{"formula": "CuFr₂NbS₄", "sg": "Fddd", "xc": "r²SCAN+rVV10", "magnitude of the S quadrupole coupling constant [MHz]": 6.35, "highest zero-field quadrupole resonance frequency of the S nuclei [MHz]": 3.29}
{"formula": "AtKO₆Sr₂", "sg": "R3̄", "xc": "DFT-r2SCAN", "magnitude of the Sr quadrupole coupling constant [MHz]": 51.7, "highest zero-field quadrupole resonance frequency of the Sr nuclei [MHz]": 8.61, "electric field gradient (EFG) V_zz at astatine nuclei [×10²¹ V/m²]": -2.19, "η_Q(At)": 0.00, "electric field gradient (EFG) V_zz at oxygen nuclei [×10²¹ V/m²]": 13.7, "η_Q(O)": 0.13}